Computed values

* GdLiBr₄ (space group I4₁/a): r2SCAN+rVV10 shifted to the HSE06 gap refractive index at 589 nm (across c) 1.91, refractive index at 589 nm (along c) 1.93
* ThSrBr₆ (space group Pmma): r2SCAN+rVV10 shifted to the HSE06 gap refractive index at 589 nm (along a) 2.10, refractive index at 589 nm (along b) 2.14, refractive index at 589 nm (along c) 2.07
* LiRbGeF₆ (space group P312): r2SCAN shifted to the HSE06 gap refractive index at 589 nm (across c) 1.37, refractive index at 589 nm (along c) 1.38
* Nb₄Li₂O₁₁ (space group C2/m): r2SCAN+rVV10 shifted to the HSE06 gap refractive index at 589 nm (along b) 1.98, refractive index at 589 nm (at 23° from a) 2.03, refractive index at 589 nm (at 66° from c) 2.14
* In₃O₃N (space group R3̄m): r2SCAN shifted to the HSE06 gap refractive index at 589 nm (across c) 2.32, refractive index at 589 nm (along c) 2.36
* In₂Ca₃N₄ (space group C2/c): r2SCAN shifted to the HSE06 gap refractive index at 589 nm (at 17° from a) 2.68, refractive index at 589 nm (along b) 2.75, refractive index at 589 nm (at 17° from c) 2.82
* Sn₂Sr₅As₆ (space group Pbam): r2SCAN+rVV10 shifted to the HSE06 gap refractive index at 589 nm (along a) 3.55, refractive index at 589 nm (along b) 3.56, refractive index at 589 nm (along c) 3.70
* C5H7ClN2O3S (space group P21/c): r2SCAN+rVV10 shifted to the HSE06 gap refractive index at 589 nm (along b) 1.62, refractive index at 589 nm (at 32° from c) 1.72, refractive index at 589 nm (at 40° from a) 1.86
* BiMg₂BaSb (space group P3m1): r2SCAN shifted to the HSE06 gap + SOC refractive index at 589 nm (across c) 3.79, refractive index at 589 nm (along c) 3.67
* PuAgLiCl₆ (space group P3̄1c): r2SCAN+rVV10 shifted to the HSE06 gap refractive index at 589 nm (across c) 2.26, refractive index at 589 nm (along c) 2.31
* Li4CoRuO6 (space group C2): r2SCAN+U shifted to the HSE06 gap refractive index at 589 nm (perpendicular to the ab plane) 2.33, refractive index at 589 nm (along b) 2.54, refractive index at 589 nm (along a) 2.57
* Pu₃ScCs₂O₁₂ (space group R3̄m): r2SCAN shifted to the HSE06 gap refractive index at 589 nm (across c) 2.41, refractive index at 589 nm (along c) 2.18
* C₁₆H₁₇AlBrNS (space group P1̄): r2SCAN+rVV10 shifted to the HSE06 gap refractive index at 589 nm (at 49° from b) 1.61, refractive index at 589 nm (at 18° from a) 1.91, refractive index at 589 nm (at 20° from c) 2.23
* C₁₄H₁₈O₈ (space group P2₁): r2SCAN+rVV10 shifted to the HSE06 gap refractive index at 589 nm (along b) 1.57, refractive index at 589 nm (at 7° from c) 1.60, refractive index at 589 nm (nearly perpendicular to the bc plane) 1.64
* LaSbO3 (space group P21/m): r2SCAN+rVV10 shifted to the HSE06 gap refractive index at 589 nm (nearly perpendicular to the ab plane) 2.24, refractive index at 589 nm (at 4° from a) 2.42, refractive index at 589 nm (along b) 2.68
* CuCaLi₃N₂ (space group Imma): r2SCAN shifted to the HSE06 gap refractive index at 589 nm (along a) 2.56, refractive index at 589 nm (along b) 2.57, refractive index at 589 nm (along c) 2.56
* KNi(N₂HS₂)(CN)₂ (space group P2₁/c): r2SCAN+rVV10 shifted to the HSE06 gap refractive index at 589 nm (at 22° from a) 1.67, refractive index at 589 nm (along b) 2.21, refractive index at 589 nm (at 27° from c) 2.52
* MnCs₂Te₂ (space group Ibam): r2SCAN+rVV10 shifted to the HSE06 gap refractive index at 589 nm (along a) 2.20, refractive index at 589 nm (along b) 2.22, refractive index at 589 nm (along c) 2.37
* KCmSiSe₄ (space group P2₁): r2SCAN+rVV10 shifted to the HSE06 gap refractive index at 589 nm (nearly perpendicular to the ab plane) 2.41, refractive index at 589 nm (along b) 2.51, refractive index at 589 nm (at 4° from a) 2.56
* CrAg₂CsCl₈ (space group P1̄): r2SCAN+U+rVV10 shifted to the HSE06 gap refractive index at 589 nm (at 14° from b) 1.23, refractive index at 589 nm (at 20° from a) 1.85, refractive index at 589 nm (at 37° from c) 2.31
* WLiNaF₆ (space group C2/c): r2SCAN+U shifted to the HSE06 gap refractive index at 589 nm (at 24° from c) 1.51, refractive index at 589 nm (at 25° from a) 1.54, refractive index at 589 nm (nearly perpendicular to the ac plane) 1.54
* Ce₂CaRb₂S₆ (space group C2/m): r2SCAN+rVV10 shifted to the HSE06 gap refractive index at 589 nm (perpendicular to the ab plane) 2.17, refractive index at 589 nm (along b) 2.51, refractive index at 589 nm (along a) 2.52
* FeRaF₆ (space group C2/m): r2SCAN+U shifted to the HSE06 gap refractive index at 589 nm (at 33° from a) 1.83, refractive index at 589 nm (at 46° from c) 1.86, refractive index at 589 nm (along b) 1.88
* CrVO4-type VPO4 (space group Cmcm): r2SCAN+U shifted to the HSE06 gap refractive index at 589 nm (along a) 1.78, refractive index at 589 nm (along b) 1.99, refractive index at 589 nm (along c) 1.86
* InSO₅H (space group C2/c): r2SCAN shifted to the HSE06 gap refractive index at 589 nm (at 28° from a) 1.64, refractive index at 589 nm (at 58° from c) 1.65, refractive index at 589 nm (along b) 1.66
* SnSr₂S₄ (space group Pnma): r2SCAN+rVV10 shifted to the HSE06 gap refractive index at 589 nm (along a) 2.12, refractive index at 589 nm (along b) 2.12, refractive index at 589 nm (along c) 2.19
* Bi3ScTi3O12 (space group Pc): r2SCAN shifted to the HSE06 gap refractive index at 589 nm (at 27° from c) 2.37, refractive index at 589 nm (at 19° from a) 2.41, refractive index at 589 nm (along b) 2.43
* InTlK₂Cl₆ (space group R3): r2SCAN+rVV10 shifted to the HSE06 gap refractive index at 589 nm (across c) 1.80, refractive index at 589 nm (along c) 1.78
* HoTbCs₂S₄ (space group P3̄m1): r2SCAN+rVV10 shifted to the HSE06 gap refractive index at 589 nm (across c) 2.30, refractive index at 589 nm (along c) 2.23
* MgNi2IrO6 (space group R3): r2SCAN+U shifted to the HSE06 gap refractive index at 589 nm (across c) 2.60, refractive index at 589 nm (along c) 2.40
* BaVO₆P (space group P2₁/c): r2SCAN shifted to the HSE06 gap refractive index at 589 nm (at 43° from c) 1.87, refractive index at 589 nm (at 42° from a) 1.96, refractive index at 589 nm (along b) 2.00
* Mg2PSe (space group R3m): r2SCAN shifted to the HSE06 gap refractive index at 589 nm (across c) 2.77, refractive index at 589 nm (along c) 3.16